Calculated properties

r2SCAN shifted to the HSE06 gap gives disodium diuranate (Na$_2$U$_2$O$_7$) (space group C2/m, monoclinic) a static refractive index n(0) of 1.96, a clamped-ion dielectric permittivity ε(∞) of 3.83, a real refractive index (589 nm) of 2.01, a long-wavelength Δn of 0.068, a birefringence value (Δn) at λ = 589 nm of 0.044 and an Abbe number V$_d$ of 23.

r2SCAN gives GaCu$_2$Ca$_2$ (space group Immm, orthorhombic) a plasma frequency along the a axis of 5.9 eV, a b-axis plasma energy of 4.3 eV and a c-axis plasma frequency of 2.7 eV.

r2SCAN gives ordered In$_{0.8}$Ga$_{0.2}$As$_{0.6}$Sb$_{0.4}$ (space group Cm, monoclinic) a ΔH$_f$ of -0.31 eV/atom.

r2SCAN predicts that CuPt$_2$Rh (space group Cmmm, orthorhombic) has a 4d-projected electron count per Rh site in the occupied bands of 8.3, an E$_F$-referenced center of mass of the occupied Rh 4d partial DOS of -2.76 eV, a 5d-projected electron count per Pt site in the occupied bands of 8.9, an E$_F$-referenced center of mass of the occupied Pt 5d partial DOS of -3.49 eV, a 3d-projected electron count per Cu site in the occupied bands of 9.8 and an E$_F$-referenced center of mass of the occupied Cu 3d partial DOS of -2.09 eV.

r2SCAN with spin–orbit coupling predicts that n-type carriers in Au$_2$BaS$_2$ (space group I4$_1$/amd, tetragonal) has a S (600 K, doping 1e+18 cm⁻³) of -559 μV K⁻¹, a S (600 K, doping 1e+19 cm⁻³) of -362 μV K⁻¹, a S (600 K, doping 1e+20 cm⁻³) of -176 μV K⁻¹ and a S (600 K, doping 1e+21 cm⁻³) of -56 μV K⁻¹.

r2SCAN predicts that Mg4MoRh5 (space group P4/mmm) has a width of the hyperbolic frequency range of 0.00 eV and an avg. Im ε$_{inter}$ for λ from 800 to 2500 nm of 35.

r2SCAN gives VMoZrN$_3$ (space group Imm2, orthorhombic) an average DOS within approximately ±0.2 eV of the Fermi level of 0.582 states/eV per atom.

r2SCAN gives Mg3Ru2O7 (space group C2/m) a ΔH$_f$ of -1.59 eV/atom.